DFT results

rhombohedral cesium germanium chloride (#160) by RPBE (remark: it relaxed far from the starting structure) -> a 7.863 Å, c lattice constant 12.325 Å
hafnium triiodide (HfI3) (#193) by PBEsol with spin–orbit coupling -> ρa(300 K) 390 μΩ-cm, ρc(300 K) 70 μΩ-cm
Ba3ZnTiWO9 (P63mc), (10-10) surface, ending in half a plane of Ba2Zn2 over O, from the bulk band edges by DFT-HSE06 -> VBM depth below vacuum 5.52 eV
GaCuTeS (#9) by r2SCAN+rVV10 -> shear modulus 33 GPa, elastic modulus 86 GPa
Ga2InNi (#63) by DFT-r2SCAN -> shear modulus 44.9 GPa, elastic modulus 117 GPa, transverse contraction ratio 0.30, mass per unit volume 7.99 g/cm3, inverse volume compressibility 97.8 GPa, universal elastic anisotropy (AU) 0.87
TiSr3Ge2O9 (#164) by DFT-r2SCAN -> shear modulus 130 GPa, elastic modulus 318 GPa, transverse contraction ratio 0.23, mass per unit volume 5.88 g/cm3, inverse volume compressibility 193 GPa, universal elastic anisotropy (AU) 0.12
ZrHf3N (#8) by DFT-r2SCAN -> Hf–N nearest-neighbor distance 2.19 Å, Zr–N nearest-neighbor distance 2.25 Å, Hf–Zr nearest-neighbor distance 3.16 Å
AlGaSe3 (#12), 2D slab, 1-layer-thick film by vdW-DF-C09 -> directional harmonic mean hole mass ⟨1/mh*⟩⁻¹ 2.802 m₀
MgGeSb2 (#156) by WC -> atomic volume 32.4 A^3/atom
C15b Cu5Zr, (100) surface plane, terminated by a half layer of Cu, with 2 Cu beneath by DFT-r2SCAN -> electron work function 4.62 eV
MgMn2O4 (I41/amd) by r2SCAN+U (remark: without LO-TO splitting) -> top zone-centre optical mode 673 cm-1
C14H10O5 (P-1) by r2SCAN+rVV10 -> H–O nearest-neighbor distance 1.01 Å, C–H nearest-neighbor distance 1.08 Å, C–O nearest-neighbor distance 1.24 Å, smallest carbon–carbon separation d_min 1.38 Å
LuTiO3 (Pnma) by r2SCAN+U -> Bader volume averaged over Lu sites 11.6 Å³, Bader volume averaged over Ti sites 7.8 Å³, Bader volume averaged over O sites 12.3 Å³
Al18GaAu17S36 (#187) by B3LYP -> calculated bandgap energy 1.96 eV
RbI3 (Pnma), I vacancy, site 4c at 0.34 0.25 0.35 by DFT-HSE06 (remark: From another starting structure this defect rearranged the whole cell, so a lower form exists, its energies are upper limits, and its levels may be wrong) -> (+1/0) defect level above the top of the valence band 1.20 eV, (+1/0) defect level below the bottom of the conduction band 1.38 eV, (0/−1) defect level above the top of the valence band 1.30 eV, (0/−1) defect level below the bottom of the conduction band 1.28 eV
RuTi2 (#164) by PBEsol+SOC -> calculated bandgap energy 0.00 eV